First-principles data

r²SCAN gives PdVS2 [R3m] a mean Bader charge (Pd) of 0.22 e, a mean Bader charge (V) of 1.43 e and a mean Bader charge (S) of -0.83 e.